First-principles data

| compound | symmetry | system | theory | onset of strong absorption (10 per μm) [eV] | reflectance at 589 nm [%] | refractive index at 589 nm | extinction coefficient at 589 nm | refractive index at 193 nm | extinction coefficient at 193 nm |
|---|---|---|---|---|---|---|---|---|---|
| γ-Sn2Bi2O7 | - | +1% axial strain in the [110] direction | PBEsol | 3.453 | 20.55 | 2.659 | 0.000 | 1.633 | 1.883 |
| Cs2PbZn2S4 | C2/m | +1.6% biaxial strain in the (001) plane | revPBE0 | 4.369 | 15.12 | 2.273 | 0.000 | 2.230 | 1.544 |